Simulation summary

r2SCAN shifted to the HSE06 gap predicts that KOsF6 (space group #148) has a static refractive index n(0) of 1.60, a high-frequency relative permittivity of 2.55, an index of refraction n for 589 nm light of 1.62, a long-wavelength birefringence of 0.021, a refractive-index anisotropy at 589 nm of 0.021 and an Abbe value of 39. r2SCAN+rVV10 shifted to the HSE06 gap gives KAg3Te2 (space group #12) a static refractive index n(0) of 2.93, a high-frequency relative permittivity of 8.59, an index of refraction n for 589 nm light of 3.23, a long-wavelength birefringence of 0.273, a refractive-index anisotropy at 589 nm of 0.544 and a direct-transition absorption onset at α = 1 × 10⁴ cm⁻¹ of 1.21 eV. r2SCAN shifted to the HSE06 gap gives Sr2AgTcO6 (space group #14) a static refractive index n(0) of 2.87, a high-frequency relative permittivity of 8.25, an index of refraction n for 589 nm light of 2.75, a long-wavelength birefringence of 0.286, a refractive-index anisotropy at 589 nm of 1.294 and a direct-transition absorption onset at α = 1 × 10⁴ cm⁻¹ of 1.37 eV. r2SCAN shifted to the HSE06 gap gives CdAlNpO6 (space group P-31c) a static refractive index n(0) of 2.19, a high-frequency relative permittivity of 4.78, an index of refraction n for 589 nm light of 2.30, a long-wavelength birefringence of 0.182, a refractive-index anisotropy at 589 nm of 0.210 and a direct-transition absorption onset at α = 1 × 10⁴ cm⁻¹ of 2.72 eV. r2SCAN+U shifted to the HSE06 gap gives YbFeTeO6 (space group #163) a static refractive index n(0) of 1.88, a high-frequency relative permittivity of 3.54, an index of refraction n for 589 nm light of 1.91, a long-wavelength birefringence of 0.047, a refractive-index anisotropy at 589 nm of 0.044 and an Abbe value of 35. r2SCAN+U+rVV10 shifted to the HSE06 gap gives C7H11NNiO8 (space group #2) a static refractive index n(0) of 1.69, a high-frequency relative permittivity of 2.84, an index of refraction n for 589 nm light of 1.72, a long-wavelength birefringence of 0.333, a refractive-index anisotropy at 589 nm of 0.365 and an Abbe value of 29. r2SCAN+rVV10 shifted to the HSE06 gap predicts that NaCu2SbCl6 (space group #148) has a static refractive index n(0) of 2.03, a high-frequency relative permittivity of 4.14, an index of refraction n for 589 nm light of 2.14, a long-wavelength birefringence of 0.161, a refractive-index anisotropy at 589 nm of 0.201 and an Abbe value of 12. r2SCAN+rVV10 shifted to the HSE06 gap gives SrLaAgSe3 (space group #62) a static refractive index n(0) of 2.55, a high-frequency relative permittivity of 6.51, an index of refraction n for 589 nm light of 2.77, a long-wavelength birefringence of 0.034, a refractive-index anisotropy at 589 nm of 0.042 and a direct-transition absorption onset at α = 1 × 10⁴ cm⁻¹ of 2.70 eV. r2SCAN shifted to the HSE06 gap gives RbPdF4 (space group C2/c) a static refractive index n(0) of 1.82, a high-frequency relative permittivity of 3.32, an index of refraction n for 589 nm light of 1.97, a long-wavelength birefringence of 0.138, a refractive-index anisotropy at 589 nm of 0.287 and a direct-transition absorption onset at α = 1 × 10⁴ cm⁻¹ of 2.71 eV. r2SCAN+rVV10 shifted to the HSE06 gap gives BaSe2S (space group P-421m) a static refractive index n(0) of 2.55, a high-frequency relative permittivity of 6.50, an index of refraction n for 589 nm light of 2.81, a long-wavelength birefringence of 0.171, a refractive-index anisotropy at 589 nm of 0.283 and a direct-transition absorption onset at α = 1 × 10⁴ cm⁻¹ of 2.21 eV. r2SCAN+rVV10 shifted to the HSE06 gap gives UTe2Br2 (space group #12) a static refractive index n(0) of 2.91, a high-frequency relative permittivity of 8.48, an index of refraction n for 589 nm light of 3.15, a long-wavelength birefringence of 0.570, a refractive-index anisotropy at 589 nm of 1.409 and a direct-transition absorption onset at α = 1 × 10⁴ cm⁻¹ of 1.05 eV. r2SCAN shifted to the HSE06 gap gives CsCuZrS3 (space group Cmcm) a static refractive index n(0) of 2.58, a high-frequency relative permittivity of 6.66, an index of refraction n for 589 nm light of 2.93, a long-wavelength birefringence of 0.412, a refractive-index anisotropy at 589 nm of 0.695 and a direct-transition absorption onset at α = 1 × 10⁴ cm⁻¹ of 1.55 eV. r2SCAN shifted to the HSE06 gap predicts that Ca3AlP3 (space group #62) has a static refractive index n(0) of 2.77, a high-frequency relative permittivity of 7.70, an index of refraction n for 589 nm light of 3.15, a long-wavelength birefringence of 0.023, a refractive-index anisotropy at 589 nm of 0.062 and a direct-transition absorption onset at α = 1 × 10⁴ cm⁻¹ of 2.15 eV. r2SCAN+rVV10 shifted to the HSE06 gap predicts that KMgPuCl6 (space group P-31c) has a static refractive index n(0) of 1.62, a high-frequency relative permittivity of 2.62, an index of refraction n for 589 nm light of 1.64, a long-wavelength birefringence of 0.033, a refractive-index anisotropy at 589 nm of 0.035 and an Abbe value of 55. r2SCAN shifted to the HSE06 gap gives Na5WO4N (space group #36) a static refractive index n(0) of 1.80, a high-frequency relative permittivity of 3.23, an index of refraction n for 589 nm light of 1.84, a long-wavelength birefringence of 0.076, a refractive-index anisotropy at 589 nm of 0.078 and an Abbe value of 27. r2SCAN shifted to the HSE06 gap + SOC gives Rb3Bi2Cl9 (space group #150) a static refractive index n(0) of 1.92, a high-frequency relative permittivity of 3.67, an index of refraction n for 589 nm light of 2.02, a long-wavelength birefringence of 0.002, a refractive-index anisotropy at 589 nm of 0.006 and an Abbe value of 9.1.